Simulation summary

| Crystal | Symmetry | System | Method | Remark | Result |
|---|---|---|---|---|---|
| Sr2PtIrO6 | C2/m | - | r2SCAN | - | V_zz(Sr) -7.48 ×10²¹ V/m²; EFG asymmetry (Sr) 0.37; magnitude of the Sr quadrupole coupling constant 55.1 MHz; highest Sr NQR frequency 9.09 MHz |
| (0001)-oriented Hf₃C₂Sb surface | P6₃/mmc | - | r2SCAN | on the Hf side of (0001), nearest to Hf | r²SCAN barrier height E_b for dissociative chemisorption of gaseous H₂ 0.071 eV; transition-state energy E_TS for dissociative adsorption of H₂ (r²SCAN) 0.07 eV |
| ZrSe₃ (zirconium selenide) | P2₁/m | neutral Zr vacancy (VZr), Zr-rich | r2SCAN+rVV10 | - | change in net magnetisation 0.0 Bohr magnetons |
| HfZrO4 | I41/a | electrons | r2SCAN + SOC | - | Seebeck coefficient (1e+18 cm⁻³ doping, 300 K) -501 μV K⁻¹; Seebeck coefficient (1e+19 cm⁻³ doping, 300 K) -306 μV K⁻¹; Seebeck coefficient (1e+20 cm⁻³ doping, 300 K) -134 μV K⁻¹; Seebeck coefficient (1e+21 cm⁻³ doping, 300 K) -92 μV K⁻¹ |
| Y3CoAlS7 | P63 | (10-10) surface, ending in S over S and Y | r2SCAN | - | sphere-integrated magnetic moment of the topmost cobalt atoms 2.41 Bohr magnetons |
| Rb4La3USe8 | R-3m | - | r2SCAN+rVV10 shifted to the HSE06 gap | - | calculated absorption onset relative to the band gap 0.02 eV; photon energy hν at the 10 per micron onset of direct absorption 3.87 eV; direct contribution to the absorption coefficient at 589 nm 2.6 per μm; ideal solar conversion efficiency of a 0.5 micron thick PV cell without phonon-assisted absorption 29.0 % |
| K4TeO5 | I4 | - | HSE06 | - | calculated VBM–CBM gap 3.49 eV |
| Zn2TeS | P-4m2 | - | r2SCAN | - | E_hull 68 meV per atom; cohesive energy E_c 2.75 eV/atom; calculated density 5.06 g/cm^3; formation energy E_f calculated with spin–orbit coupling (SOC) -0.702 eV/atom |
| Sc-Cu-Sn compound ScCuSn₂ | Cmcm | - | r2SCAN | - | magnitude of the Cu quadrupole coupling constant 9.64 MHz; highest Cu NQR frequency 4.82 MHz |
| Zr₃TiSb₂P₂ | P3m1 | - | r2SCAN | - | antimony 5p occupation number per atom 3.6; centroid of the occupied Sb 5p PDOS (E_F = 0) -2.90 eV; phosphorus 3p occupation number per atom 3.8; centroid of the occupied P 3p PDOS (E_F = 0) -4.06 eV |
| MnIn₂Cl₄ (manganese indium chloride) | Pbam | - | HSE06 | - | size of the largest magnetic moment inside any manganese atomic sphere 4.48 Bohr magnetons |
| 4H-SiC | - | As–P complex (AsSi–PC) | HSE06 | As_Si–P_C(+2) can rearrange into a lower defect | spin magnetic moment in the +2 charge state 0 Bohr magnetons |
| Ba₂Ge₂Te₅ | Pna2₁ | H at an interstitial site (Hᵢ) | DD-RSH-CAM | - | (−/+) thermodynamic transition level above the valence band edge 1.16 eV; (−/+) thermodynamic transition level below the conduction band edge 0.33 eV |
| Y-Au-In compound YAu₄In | P4/mmm | - | r2SCAN | - | imaginary part of the dielectric constant due to interband transitions at 0.5 eV 86; imaginary part of the dielectric constant due to interband transitions at 0.75 eV 54; imaginary part of the dielectric constant due to interband transitions at 1 eV 44; imaginary part of the dielectric constant due to interband transitions at 1.25 eV 39; imaginary part of the dielectric constant due to interband transitions at 1.5 eV 23; imaginary part of the dielectric constant due to interband transitions at 2 eV 11 |
| Al2CTe | I-42d | - | r2SCAN | - | K/G 1.61; longitudinal wave velocity 6.38 km s⁻¹; shear sound velocity 3.72 km s⁻¹; Debye-averaged speed of sound 4.12 km s⁻¹; Debye temperature (Θ_D) 463 K; minimal lattice thermal conductivity (k_min) 1.1 W m⁻¹ K⁻¹ |
| W(110) on top of B-type pentoxide-type Ta₂O₅(110) | - | - | r2SCAN+rVV10 | this method failed a lab check: a work of adhesion's change between two substrates | interfacial cleavage energy 1.66 J/m2; adhesion energy W_ad (capped at twice the metal's surface energy) 1.66 J/m2; contact angle 125 deg |